Simulation summary

YPd2In2 (space group P21/m) by r2SCAN meta-GGA => unit cell volume (Z = 2) 213.1 Å³
MnGeTeO6 (space group P-31c, no. 163) by r2SCAN+U => unit cell volume (Z = 2) 204.3 Å³
Nb2Cr3Mo (space group R-3m, no. 166) by HSE06 hybrid DFT => unit cell volume (hexagonal axes, Z = 3) 259.1 Å³
Na3Li2SbO5 (space group Cm) by DFT (PBEsol) => unit cell volume (Z = 2) 267.2 Å³
HfCu4Zn (space group F-43m, no. 216) by vdW-DF-C09 => unit cell volume 315.6 Å³, number of atoms in the cell 24
MgAl2GeN4 (space group I-42m, no. 121) by N12 => unit cell volume 171.8 Å³, number of formula units Z 2
lanthanum ferrite (space group R-3c, no. 167) by GAM (remark: doubtful) => unit cell volume (hexagonal axes, 30 atoms) 384.4 Å³, volume per atom 12.81 Å³
CsRbUO4 (space group I4mm) by r2SCAN meta-GGA => unit cell volume (14 atoms) 279.9 Å³
NaKMnF4 (space group I4mm, no. 107) by DFT (PBEsol) => unit cell volume 217.0 Å³, number of formula units Z 2
Ni4In7Sn (space group P-43m, no. 215) by DFT (PBEsol) => unit cell volume (12 atoms) 230.9 Å³, volume per atom 19.24 Å³
Cu2ZnPbSe4 (space group I-42m, no. 121) by PET-MAD-S 1.6 (machine-learned potential) => unit cell volume (Z = 2) 383.7 Å³
BaGe7N10 (space group Pc, no. 7) by DFT (PBEsol) => unit cell volume (36 atoms) 502.6 Å³
corundum-type titanium(III) oxide (space group R-3c, no. 167) by r2SCANh => unit cell volume (hexagonal axes) 312.0 Å³, number of atoms in the cell 30
anti-Ruddlesden–Popper Ca4As2O (space group I4/mmm, no. 139) by DFT-LDA => unit cell volume 298.4 Å³, number of formula units Z 2
Ba4Se3Te (space group I4/mmm, no. 139) by PET-MAD-S 1.6+D3(BJ) (machine-learned potential) => unit cell volume 602.4 Å³, number of formula units Z 2, volume per atom 37.65 Å³
scandium oxide (space group R-3, no. 148) by CHGNet 0.3.0 (machine-learned potential) => unit cell volume (hexagonal axes) 378.2 Å³, number of atoms in the cell 30, volume per atom 12.61 Å³